r²SCAN+rVV10 run on Ca2ZnAsN (P4/mmm) finished: unit-cell volume (Z = 1) = 91.40 Å³, volume per atom = 18.28 Å³
DFT-HSE06 run on Zn2STe (No. 122) finished: unit-cell volume = 385.7 Å³, number of atoms in the cell = 16
DFT-r2SCAN run on V2ReMn (P4/mmm) finished: unit-cell volume (8 atoms) = 108.3 Å³
AM05 run on AlGa3In4N8 (No. 6) finished: unit-cell volume = 215.6 Å³, number of atoms in the cell = 16, volume per atom = 13.48 Å³
r²SCAN+rVV10 run on BaGa2H2 (P-3m1) finished: unit-cell volume (Z = 1) = 85.90 Å³
DFT-PBEsol run on PbTaS2 (No. 194) finished: unit-cell volume (Z = 2) = 169.5 Å³
DFT-r2SCAN run on InAuCa (No. 62) finished: unit-cell volume = 286.8 Å³, number of atoms in the cell = 12
r²SCAN+U run on SnGeVO6 (No. 102) finished: unit-cell volume = 186.5 Å³, number of atoms in the cell = 18
Stillinger-Weber (force field) run on CdHgS2 (No. 156) finished: unit-cell volume = 99.94 Å³, number of formula units Z = 1
DFT-r2SCAN run on CaMgTe2O6 (No. 14) finished: unit-cell volume (20 atoms) = 271.0 Å³
DFT-r2SCAN run on Mg2MoO5 (P-1) finished: unit-cell volume (16 atoms) = 180.8 Å³
TM run on AlGa4N5 (No. 119) finished: unit-cell volume = 224.8 Å³, number of formula units Z = 2, volume per atom = 11.24 Å³
DFT-PBEsol run on CrRu2Be (Fm-3m) finished: unit-cell volume (Z = 4) = 185.4 Å³
DFT-PBEsol run on silver bismuth sulfide (No. 166) finished: unit-cell volume (hexagonal axes, 12 atoms) = 254.6 Å³
vdW-DF-C09 run on TaWO4 (No. 187) finished: unit-cell volume = 70.02 Å³, number of formula units Z = 1
SevenNet-l3i5 (machine-learned potential) run on Co2DyBC (No. 107) finished: unit-cell volume (10 atoms) = 116.0 Å³
DFT-HSE06 run on Al8Pt6Si (No. 148) finished: unit-cell volume (hexagonal axes, Z = 3) = 709.3 Å³
PET-MAD-S 1.6 (machine-learned potential) run on zinc-blende AlAs (F-43m) finished: unit-cell volume = 183.4 Å³, number of formula units Z = 4, volume per atom = 22.93 Å³
DFT-r2SCAN run on Ni5Pd5Co2 (No. 12) finished: unit-cell volume (24 atoms) = 301.8 Å³, volume per atom = 12.57 Å³
DFT-PBE run on IrPt3Si4 (Pm) finished: unit-cell volume (8 atoms) = 120.7 Å³
PET-MAD-S 1.6 (machine-learned potential) run on Zr2Rb2KCsF12 (No. 156) finished: unit-cell volume = 315.6 Å³, number of formula units Z = 1
DFT-r2SCAN run on AlMnO3 (No. 148) (remark: not the ground state) finished: unit-cell volume (hexagonal axes) = 280.0 Å³, number of atoms in the cell = 30, volume per atom = 9.333 Å³
r²SCAN+rVV10 run on GeNTe (No. 12) finished: unit-cell volume = 325.0 Å³, number of atoms in the cell = 12
r²SCAN+U+rVV10 run on CuCoO(AsO4) (Pnma) finished: unit-cell volume (32 atoms) = 369.6 Å³